orthorhombic CrFe (Cmme) by DFT (r2SCAN) (remark: metallic, and in good metals electrons carry most of the heat) => Pugh's ductility index (B/G) 1.97, speed of longitudinal sound waves 6.78 km s⁻¹, shear-wave speed cs 3.73 km s⁻¹, average elastic wave velocity vm 4.16 km s⁻¹, Debye temperature (ΘD) 550 K, minimum lattice thermal conductivity κ_min 1.6 W/m-K
monoclinic Ti6In2O (C2/m) by DFT (r2SCAN) (remark: metallic, and in good metals electrons carry most of the heat) => Pugh's ductility index (B/G) 2.03, speed of longitudinal sound waves 5.69 km s⁻¹, shear-wave speed cs 3.10 km s⁻¹, average elastic wave velocity vm 3.46 km s⁻¹, Debye temperature (ΘD) 406 K, minimum lattice thermal conductivity κ_min 1.0 W/m-K
ScZr4Ru (C2/m) by DFT (r2SCAN) (remark: metallic, and in good metals electrons carry most of the heat) => Pugh's ductility index (B/G) 2.03, speed of longitudinal sound waves 5.01 km s⁻¹, shear-wave speed cs 2.73 km s⁻¹, average elastic wave velocity vm 3.05 km s⁻¹, Debye temperature (ΘD) 328 K, minimum lattice thermal conductivity κ_min 0.76 W/m-K
Y2CuAl8 (P4/mmm) by DFT (r2SCAN) (remark: metallic, and in good metals electrons carry most of the heat) => Pugh's ductility index (B/G) 1.42, speed of longitudinal sound waves 6.50 km s⁻¹, shear-wave speed cs 3.92 km s⁻¹, average elastic wave velocity vm 4.33 km s⁻¹, Debye temperature (ΘD) 490 K, minimum lattice thermal conductivity κ_min 1.2 W/m-K
SrCaHf2O6 (Pmc21) by DFT (r2SCAN) => Pugh's ductility index (B/G) 1.71, speed of longitudinal sound waves 6.38 km s⁻¹, shear-wave speed cs 3.66 km s⁻¹, average elastic wave velocity vm 4.07 km s⁻¹, Debye temperature (ΘD) 512 K, minimum lattice thermal conductivity κ_min 1.4 W/m-K
tetragonal Ca2Co3As4 (P-4m2) by DFT (r2SCAN) (remark: metallic, and in good metals electrons carry most of the heat) => Pugh's ductility index (B/G) 1.62, speed of longitudinal sound waves 5.28 km s⁻¹, shear-wave speed cs 3.07 km s⁻¹, average elastic wave velocity vm 3.41 km s⁻¹, Debye temperature (ΘD) 391 K, minimum lattice thermal conductivity κ_min 0.94 W/m-K
orthorhombic TaVMn (Imma) by DFT (r2SCAN) (remark: metallic, and in good metals electrons carry most of the heat) => Pugh's ductility index (B/G) 1.89, speed of longitudinal sound waves 5.38 km s⁻¹, shear-wave speed cs 3.00 km s⁻¹, average elastic wave velocity vm 3.34 km s⁻¹, Debye temperature (ΘD) 410 K, minimum lattice thermal conductivity κ_min 1.1 W/m-K
hexagonal ZrFe3Ge2 (P6_3/mmc) by DFT (r2SCAN) (remark: metallic, and in good metals electrons carry most of the heat) => Pugh's ductility index (B/G) 2.27, speed of longitudinal sound waves 5.27 km s⁻¹, shear-wave speed cs 2.78 km s⁻¹, average elastic wave velocity vm 3.11 km s⁻¹, Debye temperature (ΘD) 378 K, minimum lattice thermal conductivity κ_min 1.0 W/m-K
monoclinic ordered Ca3BiAs0.5P0.5 (P2_1/c) by r2SCAN+rVV10 => Pugh's ductility index (B/G) 1.90, speed of longitudinal sound waves 4.12 km s⁻¹, shear-wave speed cs 2.29 km s⁻¹, average elastic wave velocity vm 2.55 km s⁻¹, Debye temperature (ΘD) 240 K, minimum lattice thermal conductivity κ_min 0.48 W/m-K
BaFe2(PO4)2 (P1) by r2SCAN+U => Pugh's ductility index (B/G) 1.80, speed of longitudinal sound waves 5.39 km s⁻¹, shear-wave speed cs 3.05 km s⁻¹, average elastic wave velocity vm 3.39 km s⁻¹, Debye temperature (ΘD) 435 K, minimum lattice thermal conductivity κ_min 1.2 W/m-K
rhombohedral PtGaO2 (R-3m) by DFT (r2SCAN) (remark: metallic, and in good metals electrons carry most of the heat) => Pugh's ductility index (B/G) 2.31, speed of longitudinal sound waves 5.61 km s⁻¹, shear-wave speed cs 2.94 km s⁻¹, average elastic wave velocity vm 3.29 km s⁻¹, Debye temperature (ΘD) 438 K, minimum lattice thermal conductivity κ_min 1.3 W/m-K
tetragonal RuRh6Pt (P4/mmm) by DFT (r2SCAN) (remark: metallic, and in good metals electrons carry most of the heat) => Pugh's ductility index (B/G) 1.77, speed of longitudinal sound waves 6.08 km s⁻¹, shear-wave speed cs 3.45 km s⁻¹, average elastic wave velocity vm 3.84 km s⁻¹, Debye temperature (ΘD) 476 K, minimum lattice thermal conductivity κ_min 1.3 W/m-K
hexagonal SrRh6SiSb3 (P-6m2) by DFT (r2SCAN) (remark: metallic, and in good metals electrons carry most of the heat) => Pugh's ductility index (B/G) 2.25, speed of longitudinal sound waves 5.24 km s⁻¹, shear-wave speed cs 2.77 km s⁻¹, average elastic wave velocity vm 3.10 km s⁻¹, Debye temperature (ΘD) 356 K, minimum lattice thermal conductivity κ_min 0.89 W/m-K
olivine-type NaYGeO4 by DFT (r2SCAN) => Pugh's ductility index (B/G) 1.97, speed of longitudinal sound waves 6.14 km s⁻¹, shear-wave speed cs 3.38 km s⁻¹, average elastic wave velocity vm 3.77 km s⁻¹, Debye temperature (ΘD) 467 K, minimum lattice thermal conductivity κ_min 1.2 W/m-K
rhombohedral Mn3Fe3Si2 (R3m) by DFT (r2SCAN) (remark: metallic, and in good metals electrons carry most of the heat) => Pugh's ductility index (B/G) 3.12, speed of longitudinal sound waves 5.40 km s⁻¹, shear-wave speed cs 2.56 km s⁻¹, average elastic wave velocity vm 2.88 km s⁻¹, Debye temperature (ΘD) 375 K, minimum lattice thermal conductivity κ_min 1.1 W/m-K
trigonal BaPdSeO6 (P312) by DFT (r2SCAN) => Pugh's ductility index (B/G) 2.41, speed of longitudinal sound waves 5.58 km s⁻¹, shear-wave speed cs 2.88 km s⁻¹, average elastic wave velocity vm 3.23 km s⁻¹, Debye temperature (ΘD) 396 K, minimum lattice thermal conductivity κ_min 1.1 W/m-K
tetragonal AgIn5Te8 (P-42m) by r2SCAN+rVV10 => Pugh's ductility index (B/G) 2.05, speed of longitudinal sound waves 2.90 km s⁻¹, shear-wave speed cs 1.58 km s⁻¹, average elastic wave velocity vm 1.76 km s⁻¹, Debye temperature (ΘD) 160 K, minimum lattice thermal conductivity κ_min 0.32 W/m-K
tetragonal MoCrCo2 (P4/mmm) by DFT (r2SCAN) (remark: metallic, and in good metals electrons carry most of the heat) => Pugh's ductility index (B/G) 1.69, speed of longitudinal sound waves 5.87 km s⁻¹, shear-wave speed cs 3.38 km s⁻¹, average elastic wave velocity vm 3.75 km s⁻¹, Debye temperature (ΘD) 484 K, minimum lattice thermal conductivity κ_min 1.3 W/m-K
Sr3CaNi2W2O12 (P1) by r2SCAN+U => Pugh's ductility index (B/G) 2.10, speed of longitudinal sound waves 6.14 km s⁻¹, shear-wave speed cs 3.31 km s⁻¹, average elastic wave velocity vm 3.70 km s⁻¹, Debye temperature (ΘD) 479 K, minimum lattice thermal conductivity κ_min 1.3 W/m-K
monoclinic Mo2Cr3B4 (P2_1/c) by DFT (r2SCAN) (remark: metallic, and in good metals electrons carry most of the heat) => Pugh's ductility index (B/G) 1.58, speed of longitudinal sound waves 8.45 km s⁻¹, shear-wave speed cs 4.95 km s⁻¹, average elastic wave velocity vm 5.49 km s⁻¹, Debye temperature (ΘD) 771 K, minimum lattice thermal conductivity κ_min 2.3 W/m-K
tetragonal Gd2O2Te (gadolinium oxytelluride) (I4/mmm) by DFT (r2SCAN) => Pugh's ductility index (B/G) 2.00, speed of longitudinal sound waves 4.16 km s⁻¹, shear-wave speed cs 2.28 km s⁻¹, average elastic wave velocity vm 2.54 km s⁻¹, Debye temperature (ΘD) 279 K, minimum lattice thermal conductivity κ_min 0.66 W/m-K
orthorhombic CaGaAl (Pnma) by DFT (r2SCAN) (remark: metallic, and in good metals electrons carry most of the heat) => Pugh's ductility index (B/G) 1.49, speed of longitudinal sound waves 5.52 km s⁻¹, shear-wave speed cs 3.29 km s⁻¹, average elastic wave velocity vm 3.64 km s⁻¹, Debye temperature (ΘD) 390 K, minimum lattice thermal conductivity κ_min 0.87 W/m-K
KAuI4 (P21/c) by r2SCAN+rVV10 => Pugh's ductility index (B/G) 2.71, speed of longitudinal sound waves 2.04 km s⁻¹, shear-wave speed cs 1.02 km s⁻¹, average elastic wave velocity vm 1.14 km s⁻¹, Debye temperature (ΘD) 100 K, minimum lattice thermal conductivity κ_min 0.20 W/m-K
orthorhombic Ti6WCo5 (Immm) by DFT (r2SCAN) (remark: metallic, and in good metals electrons carry most of the heat) => Pugh's ductility index (B/G) 1.85, speed of longitudinal sound waves 6.01 km s⁻¹, shear-wave speed cs 3.37 km s⁻¹, average elastic wave velocity vm 3.75 km s⁻¹, Debye temperature (ΘD) 466 K, minimum lattice thermal conductivity κ_min 1.2 W/m-K
orthorhombic TmZn2 (Imma) by DFT (r2SCAN) (remark: metallic, and in good metals electrons carry most of the heat) => Pugh's ductility index (B/G) 1.55, speed of longitudinal sound waves 4.09 km s⁻¹, shear-wave speed cs 2.41 km s⁻¹, average elastic wave velocity vm 2.67 km s⁻¹, Debye temperature (ΘD) 298 K, minimum lattice thermal conductivity κ_min 0.70 W/m-K
VNi6Pt (P-6m2) by DFT (r2SCAN) (remark: metallic, and in good metals electrons carry most of the heat) => Pugh's ductility index (B/G) 2.57, speed of longitudinal sound waves 5.46 km s⁻¹, shear-wave speed cs 2.76 km s⁻¹, average elastic wave velocity vm 3.10 km s⁻¹, Debye temperature (ΘD) 410 K, minimum lattice thermal conductivity κ_min 1.2 W/m-K
orthorhombic CaMgPt (Pnma) by DFT (r2SCAN) (remark: metallic, and in good metals electrons carry most of the heat) => Pugh's ductility index (B/G) 2.27, speed of longitudinal sound waves 4.03 km s⁻¹, shear-wave speed cs 2.12 km s⁻¹, average elastic wave velocity vm 2.37 km s⁻¹, Debye temperature (ΘD) 253 K, minimum lattice thermal conductivity κ_min 0.59 W/m-K
AuScTe2 (Amm2) by r2SCAN+rVV10 (remark: metallic, and in good metals electrons carry most of the heat) => Pugh's ductility index (B/G) 1.99, speed of longitudinal sound waves 3.70 km s⁻¹, shear-wave speed cs 2.03 km s⁻¹, average elastic wave velocity vm 2.26 km s⁻¹, Debye temperature (ΘD) 230 K, minimum lattice thermal conductivity κ_min 0.50 W/m-K
orthorhombic WPdPt4 (Pmmm) by DFT (r2SCAN) (remark: metallic, and in good metals electrons carry most of the heat) => Pugh's ductility index (B/G) 2.64, speed of longitudinal sound waves 4.55 km s⁻¹, shear-wave speed cs 2.28 km s⁻¹, average elastic wave velocity vm 2.56 km s⁻¹, Debye temperature (ΘD) 308 K, minimum lattice thermal conductivity κ_min 0.83 W/m-K
cubic WFe4Ni (F-43m) by DFT (r2SCAN) (remark: metallic, and in good metals electrons carry most of the heat) => Pugh's ductility index (B/G) 1.48, speed of longitudinal sound waves 5.20 km s⁻¹, shear-wave speed cs 3.10 km s⁻¹, average elastic wave velocity vm 3.43 km s⁻¹, Debye temperature (ΘD) 447 K, minimum lattice thermal conductivity κ_min 1.2 W/m-K
CaCu2Zn (P63/mmc) by DFT (r2SCAN) (remark: metallic, and in good metals electrons carry most of the heat) => Pugh's ductility index (B/G) 2.22, speed of longitudinal sound waves 4.26 km s⁻¹, shear-wave speed cs 2.26 km s⁻¹, average elastic wave velocity vm 2.53 km s⁻¹, Debye temperature (ΘD) 284 K, minimum lattice thermal conductivity κ_min 0.69 W/m-K
hexagonal La3Ni2PtZn3 (P-62m) by DFT (r2SCAN) (remark: metallic, and in good metals electrons carry most of the heat) => Pugh's ductility index (B/G) 2.84, speed of longitudinal sound waves 3.74 km s⁻¹, shear-wave speed cs 1.83 km s⁻¹, average elastic wave velocity vm 2.05 km s⁻¹, Debye temperature (ΘD) 224 K, minimum lattice thermal conductivity κ_min 0.55 W/m-K